Ca4MnO5 (space group I4/m) / HSE06 / net magnetic moment 0.00 μB per formula unit
TiFeB₃ (space group Cmcm, orthorhombic) / r2SCAN / net magnetic moment 0.00 μB per formula unit
YCuTe₂ (space group P2/m, monoclinic) / r²SCAN+rVV10 / net magnetic moment 0.00 μB per formula unit
Cr₃Al₂Ge₄ (space group I4/mmm, tetragonal) / r2SCAN / net magnetic moment 0.00 μB per formula unit
Ca₂Co₃Zn (space group R3̄m, rhombohedral) / PBEsol+SOC (remark: another spin order may be lower) / net magnetic moment 3.16 μB per formula unit
RbBiMnF6 (space group P312) / r²SCAN+U / net magnetic moment 5.00 μB per formula unit
As₄Te₃S₃ (space group P2₁, monoclinic) / r²SCAN+rVV10 / net magnetic moment 0.00 μB per formula unit
Mn2CoSi (space group F-43m) / HSE06 (remark: doubtful: the cells may be in different spin or electronic states, so their differences needn't come from the stated change) / net magnetic moment 2.50 μB per formula unit
K₂GeTeO₆ (space group R3, rhombohedral) / r2SCAN / net magnetic moment 0.00 μB per formula unit
NiAs-type CrSb (space group P63/mmc) / r²SCANh / net magnetic moment 0.00 μB per formula unit
BaVI₄ (space group P2/m, monoclinic) / r²SCAN+rVV10 (remark: another spin order may be lower) / net magnetic moment 3.0 μB per formula unit
FeC2N2S2 (space group C2/m) / LDA / net magnetic moment 0.00 μB per formula unit
Ca₃YW₆Si₈ (space group P1, triclinic) / r2SCAN / net magnetic moment 0.00 μB per formula unit
Sc4Rh7P6 (space group Im-3m) / PBE / net magnetic moment 0.00 μB per formula unit
SrCuNiF₆ (space group C2, monoclinic) / r²SCAN+U / net magnetic moment 3.00 μB per formula unit
La₄PtIn₁₂ (space group Im3̄m, cubic) / r2SCAN / net magnetic moment 0.00 μB per formula unit
Sc₆CrO₁₂ (space group R3̄, rhombohedral) / r2SCAN / net magnetic moment 0.00 μB per formula unit
MgTiNb (space group P4/nmm, tetragonal) / r2SCAN / net magnetic moment 0.00 μB per formula unit
Ce2SI2 (space group R-3m) / r²SCAN+rVV10 / net magnetic moment 0.00 μB per formula unit
CuCr₄TiSe₈ (space group F4̄3m, cubic) / r2SCAN / net magnetic moment 13.00 μB per formula unit
PtMoO4 (space group I-4) / r²SCAN+U / net magnetic moment 0.00 μB per formula unit
Mg5CrAs4 (space group Pm) / r²SCAN+rVV10 / net magnetic moment 4.0 μB per formula unit
La₄CoPdN₄ (space group Cmmm, orthorhombic) / PBEsol (remark: another spin order may be lower) / net magnetic moment 1.46 μB per formula unit
Ba2ScFeO6 (space group Fm-3m) / PBEsol (remark: not the ground state) / net magnetic moment 3.0 μB per formula unit